PET-MAD-S 1.6 (machine-learned potential) predicts that Ag3AsS4 (space group Pmn21) has a unit-cell volume (16 atoms) of 356.8 Å³ and a volume per atom of 22.30 Å³.

r²SCAN+SOC gives PbSr4Te5 (space group I4/mmm, No. 139) a cell volume (20 atoms) of 743.5 Å³.

MACE-MPA-0+D3(BJ) (machine-learned potential) predicts that Sc6YN7 (space group C2/m, No. 12) has a volume of the conventional unit cell (28 atoms) of 327.5 Å³.

DFT (r2SCAN) predicts that RhTa5 (space group P4/mmm, No. 123) has a volume of the unit cell (6 atoms) of 103.5 Å³.

DFT (PBEsol) gives β-hafnium a unit-cell volume (2 atoms) of 42.82 Å³ and a volume per atom of 21.41 Å³.

MACE-MPA-0 (machine-learned potential) gives AlFe2Cr (space group Fm-3m, No. 225) a unit-cell volume of 188.5 Å³ and a number of formula units Z of 4.

r²SCAN+rVV10 predicts that Mg5Se3 (space group P4/nmm, No. 129) has a volume of the conventional unit cell of 1015 Å³ and a number of formula units Z of 6.

DFT (r2SCAN) predicts that GaB2NSb2 (space group P3m1, No. 156) has a unit cell volume of 97.41 Å³ and a number of formula units Z of 1.

r²SCAN+SOC predicts that GaZnZr4 (space group I422, No. 97) has a volume of the unit cell of 241.4 Å³ and a number of atoms in the cell of 12.

DFT (PBE) predicts that Al2PAs (space group R3m, No. 160) has a volume of the unit cell (hexagonal axes) of 265.7 Å³ and a number of formula units Z of 3.

DFT (r2SCAN) predicts that TiMn2 (space group P63/mmc) has a unit cell volume of 170.2 Å³, a number of formula units Z of 4 and a volume per atom of 14.18 Å³.

r²SCAN+rVV10 gives Cd2BiSbI4 (space group R3m, No. 160) a volume of the unit cell (hexagonal axes) of 872.9 Å³ and a number of atoms in the cell of 24.

MACE-MPA-0 (machine-learned potential) gives Ru2NbTa3 (space group Pm, No. 6) a unit cell volume of 99.73 Å³, a number of formula units Z of 1 and a volume per atom of 16.62 Å³.

GFN1-xTB (tight binding) predicts that Nb (niobium) has a unit cell volume of 38.10 Å³, a number of atoms in the cell of 2 and a volume per atom of 19.05 Å³.

DFT (r2SCAN) predicts that Be7O6F2 (space group Cm, No. 8) has a unit cell volume of 226.8 Å³ and a number of formula units Z of 2.

DFT (r2SCAN) gives PdSbSe (space group P213) a unit-cell volume (12 atoms) of 260.8 Å³ and a volume per atom of 21.73 Å³.

DFT (r2SCAN) predicts that Ga3AgCu4La2 (space group P-4m2, No. 115) has a unit cell volume (10 atoms) of 186.8 Å³ and a volume per atom of 18.68 Å³.

DFT (PBEsol) gives PbSnNa2I6 (space group P4/mmm, No. 123) a cell volume V of 467.7 Å³ and a number of formula units Z of 1.

MACE-MPA-0 (machine-learned potential) predicts that HfTiN2 (space group P3m1) has a unit cell volume of 128.1 Å³ and a number of formula units Z of 3.

DFT-LDA predicts that B6N5As (space group P-62m, No. 189) has a cell volume V (12 atoms) of 119.7 Å³.

DFT (PBEsol) gives GaInHf4N2 (space group P-6m2, No. 187) a conventional cell volume of 126.1 Å³, a number of formula units Z of 1 and a volume per atom of 15.77 Å³.

r²SCAN+rVV10 gives Sc2Ni2Te5 (space group P21/m, No. 11) a cell volume V (Z = 8) of 1860 Å³ and a volume per atom of 25.84 Å³.

DFT (r2SCAN) gives Y6BS5 (space group C2/m, No. 12) a cell volume V of 505.4 Å³ and a number of atoms in the cell of 24.

MACE-MPA-0 (machine-learned potential) gives ScGaP2 (space group P4/mmm, No. 123) a unit cell volume (Z = 1) of 73.43 Å³.